Calculated properties

- ZnGeAs<sub>2</sub>(100) with a ZnSiAs<sub>2</sub>(100) overlayer, lattice match 3: r2SCAN+rVV10 with dielectric-dependent hybrid r2SCAN band edges (remark: not checked against measurements) E<sub>v</sub>(ZnSiAs<sub>2</sub>) - E<sub>v</sub>(ZnGeAs<sub>2</sub>) -0.28 eV, E<sub>c</sub>(ZnSiAs<sub>2</sub>) - E<sub>c</sub>(ZnGeAs<sub>2</sub>) 0.52 eV
- trigonal SiO<sub>2</sub>(10-10) with a SrTa<sub>2</sub>O<sub>6</sub>(100) overlayer: r2SCAN+rVV10 with HSE06 band edges E<sub>v</sub>(SrTa<sub>2</sub>O<sub>6</sub>) - E<sub>v</sub>(SiO<sub>2</sub>) 0.809 eV, E<sub>c</sub>(SrTa<sub>2</sub>O<sub>6</sub>) - E<sub>c</sub>(SiO<sub>2</sub>) -2.25 eV